DFT results

formula; space group; case; theory; result
Zn4Cd6SeSTe8; P1; -; PET-MAD-S 1.6 (machine-learned potential); formation enthalpy -0.62 eV per atom
C6H2Br2ClF; P21/c, #14; -; HSE06 hybrid DFT; calculated energy band gap 4.67 eV
BaF4; P21/m, #11; free holes; r²SCAN with spin–orbit coupling; "thermoelectric power at 900 K and a carrier density of 1e+18 cm⁻³ 865 μV K⁻¹; thermoelectric power at 900 K and a carrier density of 1e+19 cm⁻³ 666 μV K⁻¹; thermoelectric power at 900 K and a carrier density of 1e+20 cm⁻³ 468 μV K⁻¹; thermoelectric power at 900 K and a carrier density of 1e+21 cm⁻³ 269 μV K⁻¹"
Ag7NaCl12; Im-3, #204; -; r2SCAN meta-GGA; "saturation magnetization 0.068 T; spin polarisation at the Fermi level -18 %"
VSrO3; P21/m, #11; -; r²SCAN+U; "electron DOS effective mass 1.8 m0; Nc at room temperature 5.9e+19 cm⁻³; energy offset of the next same-spin conduction band 0.19 eV; absolute energy difference between the majority- and minority-spin conduction band edges 0.66 eV; hole mass 1.5 m0; density of states effective mass of holes 2.5 m0"
Pb2HgCl4; C2/m, #12; -; HSE06 hybrid DFT; calculated energy band gap 2.69 eV
FrRb4Br5; Immm; -; r²SCAN+rVV10; "calculated direct gap Eg^dir 4.62 eV; calculated energy gap including spin-orbit interaction 4.42 eV; calculated direct gap Eg,dir with spin-orbit coupling included 4.48 eV"
LiO3; Imm2; -; r2SCAN meta-GGA; E_nonpolar − E_polar 693 meV per atom
Ca2SeBr2; P-3m1; -; r²SCAN+rVV10; "mean Bader effective charge QB of Ca 1.53 e; mean Bader effective charge QB of Se -1.50 e; mean Bader effective charge QB of Br -0.78 e"
W5Mo4; P-3m1, #164; -; HSE06 hybrid DFT; lowest optical-branch frequency at the BZ center (negative for an imaginary mode) 125.8 1/cm
PuAgKBr5; C2/c, #15; -; r²SCAN+U; "per-atom electron population of the occupied K(3p) states 6.0; potassium 3p band centre (filled states only, valence band top at zero) -12.99 eV; per-atom electron population of the occupied Ag(4d) states 9.9; silver 4d band centre (filled states only, valence band top at zero) -2.07 eV; per-atom electron population of the occupied Pu(6d) states 1.8; per-atom electron population of the occupied Pu(5f) states 5.3"
C4H10BrNO; P21/c, #14; -; HSE06 hybrid DFT; calculated energy band gap 6.19 eV